DFT results

[r2SCAN+rVV10] CuN3 (copper(I) azide) in I41/amd, (100) surface plane, N termination above CuN, from the bulk band edges: surface electron affinity = 3.88 eV
[HSE06] delafossite LaCuO2(01-12) surface in R-3m, O termination above LaCu, from the bulk band edges: surface electron affinity = 1.44 eV
[HISS] Ga2GeTe(110) surface in I-42d, 12.6 Å thick film: surface electron affinity = 3.83 eV
[r2SCAN+rVV10] Ba2SiSe4(001) surface in P21/m, Ba termination above Se, from the bulk band edges: surface electron affinity = 1.63 eV